DFT results

With DFT-r2SCAN, we obtain for the 155Gd Mössbauer spectrum of Gd2ReC2 [Pnma, orthorhombic] a site-averaged isomer shift δIS (rel. to SmPd3 source) of 0.41 mm/s.